Simulation summary

Crystal	Space group	Case	Theory	Remark	Result
In2Al3As4Sb	R3m	-	r2SCAN	-	lowest optical phonon at the zone centre (negative if imaginary) 37.52 cm⁻¹
HHgCl3	P-1	at 3 GPa	HSE06+D3	-	lowest optical phonon at the zone centre (negative if imaginary) 23.48 cm⁻¹
Pd5Ni	P4/mmm	-	MACE-MPA-0 (machine-learned potential)	-	lowest optical phonon at the zone centre (negative if imaginary) 72.77 cm⁻¹
PdPtCu4Zn6	I4/mmm, tetragonal	-	PET-OMat-S (machine-learned potential)	-	lowest optical phonon at the zone centre (negative if imaginary) 36.15 cm⁻¹
WInO4	Cmmm, orthorhombic	+3% (001) biaxial strain, out-of-plane dimension fixed	PBEsol	-	lowest optical phonon at the zone centre (negative if imaginary) 98.51 cm⁻¹
Hf2MnRu	Fm-3m, cubic	in the Ta2MnRu lattice	r2SCAN	-	lowest optical phonon at the zone centre (negative if imaginary) 181.9 cm⁻¹
ZrV4W	F-43m, cubic	at a pressure of 6 GPa	PBEsol	-	lowest optical phonon at the zone centre (negative if imaginary) 157.5 cm⁻¹
Zr3TaC	Pm-3m, cubic	-	HSE06	-	lowest optical phonon at the zone centre (negative if imaginary) 106.9 cm⁻¹
Sr2PdPtAs2	Pc, monoclinic	-	r2SCAN	-	lowest optical phonon at the zone centre (negative if imaginary) 64.38 cm⁻¹
Cu6TaVSe8	P-4m2	-	r2SCAN	-	lowest optical phonon at the zone centre (negative if imaginary) 39.98 cm⁻¹; mean lattice thermal conductivity at 300 K 5.314 W/(m K); lattice thermal conductivity across the c axis at 300 K 5.388 W/(m K); lattice thermal conductivity along the c axis at 300 K 5.164 W/(m K); mean lattice thermal conductivity at 300 K with a single isotope of each element 5.360 W/(m K)
Ag5Cu	Pmmm, orthorhombic	-	MACE-MPA-0 (machine-learned potential)	-	lowest optical phonon at the zone centre (negative if imaginary) 43.18 cm⁻¹
Ti5Al2	C2/m, monoclinic	-	PET-OMAD-S (machine-learned potential)	-	lowest optical phonon at the zone centre (negative if imaginary) 157.4 cm⁻¹
D019 Fe3Ga	P63/mmc	-0.8% uniaxial strain along [0001]	r2SCAN	-	lowest optical phonon at the zone centre (negative if imaginary) 102.8 cm⁻¹
YScO4	Cm	at 6 GPa	PET-OMAD-S (machine-learned potential)	-	lowest optical phonon at the zone centre (negative if imaginary) 167.3 cm⁻¹
SrMn2As2	P-3m1	-	HISS	not the ground state; doubtful: it relaxed to a cell whose proportions differ from the given one's by over 8%	lowest optical phonon at the zone centre (negative if imaginary) 93.82 cm⁻¹
Rb2PdF6	P-3m1	-	PBEsol	-	lowest optical phonon at the zone centre (negative if imaginary) 63.90 cm⁻¹; mean electronic relative permittivity 2.528; long-wavelength refractive index (mean over directions) 1.590; birefringence (extraordinary less ordinary index) -0.046
GaIn4N5	I-4m2, tetragonal	-	HSE06	-	lowest optical phonon at the zone centre (negative if imaginary) 84.50 cm⁻¹
CoTlSi	P2_1/m, monoclinic	-	MACE-MPA-0 (machine-learned potential)	-	lowest optical phonon at the zone centre (negative if imaginary) 26.46 cm⁻¹
ZrNbMoN3	P6_322, hexagonal	-	PBEsol	-	lowest optical phonon at the zone centre (negative if imaginary) 147.4 cm⁻¹; resistivity from phonons at 300 K (in the basal plane) 39.11 μΩ cm; resistivity from phonons at 300 K (along c) 44.58 μΩ cm; electron-phonon coupling constant λ 0.465; electrons' mean free path at 300 K 5.987 nm
Cd2HgS2Te	Imm2, orthorhombic	(010) plane strained biaxially by +1.5%	LDA	-	lowest optical phonon at the zone centre (negative if imaginary) 30.06 cm⁻¹
CsRb3Te2	P-4m2	-	SevenNet-l3i5 (machine-learned potential)	-	lowest optical phonon at the zone centre (negative if imaginary) 38.56 cm⁻¹
HfAl5	Cmmm, orthorhombic	+1% strain applied along the [001] axis	r2SCAN	-	lowest optical phonon at the zone centre (negative if imaginary) 158.5 cm⁻¹
PdO2F	C2221	-	SevenNet-0 (machine-learned potential)	-	lowest optical phonon at the zone centre (negative if imaginary) 88.15 cm⁻¹
SrAuSF	P4/nmm	-	r2SCAN	-	lowest optical phonon at the zone centre (negative if imaginary) -129.6 cm⁻¹
Ag2Al2STe3	C2, monoclinic	at a pressure of 1.5 GPa	SevenNet-l3i5 (machine-learned potential)	-	lowest optical phonon at the zone centre (negative if imaginary) 24.90 cm⁻¹
Sc6O	P-31m, trigonal	-4.5% strain along the [0001] axis, no transverse cell relaxation	r2SCAN	-	lowest optical phonon at the zone centre (negative if imaginary) 163.1 cm⁻¹
Sn2Si3C4Ge	I-4m2	-	PBEsol	-	lowest optical phonon at the zone centre (negative if imaginary) 88.52 cm⁻¹
La2Rh2Pd	Immm	-	PBEsol	-	lowest optical phonon at the zone centre (negative if imaginary) 60.64 cm⁻¹
TaNi5	F-43m, cubic	-1.2% strain applied along the [111] axis	PET-MAD-S 1.6 (machine-learned potential)	-	lowest optical phonon at the zone centre (negative if imaginary) 99.76 cm⁻¹
La3GaO	Pm-3m	-	PBEsol	-	lowest optical phonon at the zone centre (negative if imaginary) 80.70 cm⁻¹; electron-phonon coupling constant λ 0.378; electrons' mean free path at 300 K 6.591 nm
Hf2ZrNbO8	C2/m	-	SevenNet-l3i5 (machine-learned potential)	-	lowest optical phonon at the zone centre (negative if imaginary) 67.14 cm⁻¹
K3ScCl6	R-3, rhombohedral	-	PBEsol	-	lowest optical phonon at the zone centre (negative if imaginary) 56.83 cm⁻¹; mean electronic relative permittivity 2.653; long-wavelength refractive index (mean over directions) 1.629; birefringence (extraordinary less ordinary index) 0.023